PBEsol gives Co4AgRu5 in P4/mmm, No. 123 a unit cell volume (Z = 1) of 124.2 Å³.

SevenNet-0 (machine-learned potential) gives MgRuCoSi in F-43m, No. 216 a unit cell volume of 203.1 Å³ and a number of atoms in the cell of 16.

r2SCAN predicts that YAgGa in C2/m, No. 12 has a cell volume of 252.0 Å³ and a number of formula units Z of 4.

PBEsol predicts that M'-lutetium orthotantalate in P2/c, No. 13 has a cell volume (Z = 2) of 141.5 Å³.

r2SCAN predicts that MoRh in P4/mmm, No. 123 has a cell volume V (2 atoms) of 28.96 Å³.

rev-vdW-DF2 gives BiInSb2Te6 in R3m, No. 160 a unit cell volume (hexagonal axes) of 983.1 Å³, a number of atoms in the cell of 30 and a volume per atom of 32.77 Å³.

HSE06 predicts that NbNi4Ga in P-1, No. 2 (remark: doubtful: it relaxed to a cell whose proportions differ from the given one's by over 8%) has a unit-cell volume of 73.04 Å³ and a number of atoms in the cell of 6.

r2SCAN predicts that Ti2NbC2 in C2/c, No. 15 has a cell volume V (Z = 4) of 251.0 Å³ and a volume per atom of 12.55 Å³.

r2SCAN predicts that Al4SiC2 in R-3m, No. 166 has a unit-cell volume (hexagonal axes) of 555.2 Å³ and a number of formula units Z of 6.

r2SCAN gives CsAgMoO4 in I-4 a unit cell volume (Z = 2) of 308.4 Å³.

HSE06 gives Na2H2F3(HF2) in P2 a unit cell volume of 117.7 Å³, a number of formula units Z of 1 and a volume per atom of 11.77 Å³.

MACE-MPA-0 (machine-learned potential) gives V2O5 in I4/mmm a unit-cell volume of 224.7 Å³ and a number of formula units Z of 2.

r2SCAN+rVV10 predicts that Ca2CuGa in Pmc21, No. 26 has a unit-cell volume of 199.5 Å³ and a number of formula units Z of 2.

PET-OMAD-S (machine-learned potential) predicts that Bi2Sb2SeTe5 in Cm, No. 8 has a unit cell volume of 631.1 Å³ and a number of formula units Z of 2.

LDA predicts that Cu2HgPbTe4 in I-42m, No. 121 has a conventional cell volume (16 atoms) of 474.5 Å³.

PET-OMat-S (machine-learned potential) gives 4H-zinc(II) sulfide a unit-cell volume (Z = 4) of 161.7 Å³ and a volume per atom of 20.22 Å³.

optPBE-vdW gives Li2CdGeS3Se in Cm, No. 8 a unit cell volume of 360.6 Å³ and a number of atoms in the cell of 16.

SCAN+rVV10 predicts that Ti3Al2 in R-3m, No. 166 has a unit cell volume (hexagonal axes, 15 atoms) of 245.2 Å³.

rev-vdW-DF2 predicts that ordered Zn0.5Hg0.5S in P21/m, No. 11 has a unit-cell volume of 188.5 Å³ and a number of atoms in the cell of 8.

r2SCAN predicts that GaAl7V24O72 in P-1 has a volume of the unit cell of 1517 Å³, a number of formula units Z of 1 and a volume per atom of 14.59 Å³.

PET-OMat-S (machine-learned potential) predicts that NbSn in I4/mmm has a volume of the unit cell of 184.8 Å³, a number of atoms in the cell of 8 and a volume per atom of 23.10 Å³.

r2SCAN+U gives AgCrVO4 in P-1, No. 2 a unit-cell volume (42 atoms) of 576.2 Å³.

PBEsol predicts that KAuSe in Cmcm, No. 63 has a unit cell volume of 348.0 Å³, a number of atoms in the cell of 12 and a volume per atom of 29.00 Å³.

r2SCAN gives Bi2MgHfO6 in P21/c a unit cell volume of 258.6 Å³, a number of formula units Z of 2 and a volume per atom of 12.93 Å³.